Computed values

Compound & Space group & Method & Result \\
\hline
tetragonal intermetallic Ca2Cu4InGa3 & P-4m2 & DFT-r2SCAN & field gradient Vzz (Ca) 0.68 ×10²¹ V/m²; field gradient's asymmetry (Ca) 0.18; quadrupole coupling size (Ca) 0.669 MHz; highest NQR line (Ca) 0.143 MHz; field gradient Vzz (In) -7.05 ×10²¹ V/m²; field gradient's asymmetry (In) 0.00 \\
hexagonal potassium rhodium oxide K2RhO3 & P63/mcm & DFT-r2SCAN & field gradient Vzz (O) -6.93 ×10²¹ V/m²; field gradient's asymmetry (O) 0.53; quadrupole coupling size (O) 4.29 MHz; highest NQR line (O) 1.23 MHz \\
Cs4OsO6 & R-3c & DFT-r2SCAN & field gradient Vzz (O) 2.54 ×10²¹ V/m²; field gradient's asymmetry (O) 0.07; quadrupole coupling size (O) 1.57 MHz; highest NQR line (O) 0.471 MHz \\
La2Si2O7 & P21/c & DFT-r2SCAN & field gradient Vzz (La) 19.9 ×10²¹ V/m²; field gradient's asymmetry (La) 0.39; quadrupole coupling size (La) 99.1 MHz; highest NQR line (La) 20.9 MHz; field gradient Vzz (Si) 2.22 ×10²¹ V/m²; field gradient's asymmetry (Si) 0.49 \\
LaRuZn4 & Cmmm & DFT-r2SCAN & field gradient Vzz (La) -12.5 ×10²¹ V/m²; field gradient's asymmetry (La) 0.26; quadrupole coupling size (La) 62.3 MHz; highest NQR line (La) 13.3 MHz; field gradient Vzz (Ru) 18.3 ×10²¹ V/m²; field gradient's asymmetry (Ru) 0.47 \\
TaNb2W3Mo6 & Immm & DFT-r2SCAN & field gradient Vzz (Nb) 0.17 ×10²¹ V/m²; field gradient's asymmetry (Nb) 0.06; quadrupole coupling size (Nb) 1.30 MHz; highest NQR line (Nb) 0.217 MHz \\
cubic lanthanum rhodium phosphide La4Rh7P6 & Im-3m & DFT-r2SCAN & field gradient Vzz (La) 16.1 ×10²¹ V/m²; field gradient's asymmetry (La) 0.00; quadrupole coupling size (La) 80.0 MHz; highest NQR line (La) 17.1 MHz; field gradient Vzz (P) 3.20 ×10²¹ V/m²; field gradient's asymmetry (P) 0.00 \\
RbAgPdCl6 & P312 & r²SCAN+rVV10 & field gradient Vzz (Cl) 26.4 ×10²¹ V/m²; field gradient's asymmetry (Cl) 0.26; quadrupole coupling size (Cl) 52.1 MHz; highest NQR line (Cl) 26.3 MHz \\
HfTi2C2 & R-3m & DFT-r2SCAN & field gradient Vzz (Hf) -0.85 ×10²¹ V/m²; field gradient's asymmetry (Hf) 0.00; quadrupole coupling size (Hf) 69.5 MHz; highest NQR line (Hf) 14.9 MHz; field gradient Vzz (Ti) 1.45 ×10²¹ V/m²; field gradient's asymmetry (Ti) 0.00 \\
tetragonal Mg2B24C & P-4n2 & DFT-r2SCAN & field gradient Vzz (C) -0.173 ×10²¹ V/m²; field gradient's asymmetry (C) 0.00 \\
tetragonal intermetallic V2Fe2Au & P4/mbm & DFT-r2SCAN & field gradient Vzz (V) 3.88 ×10²¹ V/m²; field gradient's asymmetry (V) 0.34; quadrupole coupling size (V) 4.88 MHz; highest NQR line (V) 1.03 MHz; field gradient's asymmetry (Fe) 1 \\
Ta2NbCr & P4/mmm & DFT-r2SCAN & field gradient Vzz (Ta) 4.49 ×10²¹ V/m²; field gradient's asymmetry (Ta) 0.00; quadrupole coupling size (Ta) 344 MHz; highest NQR line (Ta) 73.7 MHz; field gradient Vzz (Nb) -1.14 ×10²¹ V/m²; field gradient's asymmetry (Nb) 0.00 \\
tetragonal strontium nickel platinum antimonide Sr2NiPt4Sb3 & P-4m2 & DFT-r2SCAN & field gradient Vzz (Sr) 0.64 ×10²¹ V/m²; field gradient's asymmetry (Sr) 0.47; quadrupole coupling size (Sr) 4.72 MHz; highest NQR line (Sr) 0.772 MHz \\
CaMgB12 & P4/mmm & DFT-r2SCAN & field gradient Vzz (Ca) 0.054 ×10²¹ V/m²; field gradient's asymmetry (Ca) 0.00; quadrupole coupling size (Ca) 0.053 MHz; highest NQR line (Ca) 0.011 MHz; field gradient Vzz (Mg) -0.022 ×10²¹ V/m²; field gradient's asymmetry (Mg) 0.00 \\
monoclinic radium platinum sulfide RaPt2S4 & P21/m & DFT-r2SCAN & field gradient Vzz (Ra) -6.68 ×10²¹ V/m²; field gradient's asymmetry (Ra) 0.04 \\
PuRhGa & P-62m & DFT-r2SCAN & field gradient Vzz (Ga) 2.34 ×10²¹ V/m²; field gradient's asymmetry (Ga) 0.97; quadrupole coupling size (Ga) 9.68 MHz; highest NQR line (Ga) 5.55 MHz \\